DFT results

crystal; space group; system; theory; result
W₂NbGe₂Si₄; Fmm2; -2.25% uniaxial strain along [010]; PET-OMat-S (machine-learned potential); "strain energy 8.954 meV/atom; stress along the uniaxial loading direction (positive for tension) -8.927 GPa"
InCu₂La₂; P4/mbm; -; DFT-r2SCAN; "electron-phonon coupling parameter λ_ep 0.69; percentage of the electron-phonon coupling constant λ from the three lowest branches 30 %; superconducting critical temperature T_c 2.0 K; anisotropic superconducting transition temperature 2.1 K; Tc (McMillan) 2.3 K; Tc (Allen-Dynes) 2.3 K"
Zn₆Au₅Cu; Immm; -; DFT-r2SCAN; ρλ product along the least favorable axis 10.7 ×10⁻¹⁶ Ω m²
Rb₂SO₂F₄; I4/mmm; -; r²SCAN+D3(BJ); computed bandgap energy 5.05 eV